Calculated properties

InScSeTe2 (space group R-3m)
functional: rVV10
lowest optical phonon frequency at Γ (imaginary shown as negative): -31.25 1/cm

KCoCO$_7$P (space group P$\bar{1}$, triclinic)
functional: r2SCAN+U
EFG V$_{zz}$ (K): -1.61 ×10²¹ V/m²
EFG asymmetry parameter η at the K site: 0.52
magnitude of the K quadrupole coupling constant: 2.35 MHz
highest-frequency K NQR line: 1.23 MHz
EFG V$_{zz}$ (Co): -13.2 ×10²¹ V/m²
EFG asymmetry parameter η at the Co site: 0.69